First-principles data

Task: estimate the MACE-MPA-0 (machine-learned potential) result for CsCuK4O2S (P4/mmm).
Answer: volume of the unit cell 260.7 Å³ and number of formula units Z 1

Task: estimate the DFT (r2SCAN) result for CuRu4Sc5 (P4/mmm).
Answer: volume of the unit cell (Z = 1) 164.3 Å³